orthorhombic InB₂N₃ (Fmm2)
functional: rev-vdW-DF2
cell volume V: 294.4 Å³
number of atoms in the cell: 24
volume per atom: 12.27 Å³

cubic Mg₃CdF₈ (Pm3̄m)
functional: PBE
unit-cell volume (12 atoms): 135.3 Å³
volume per atom: 11.27 Å³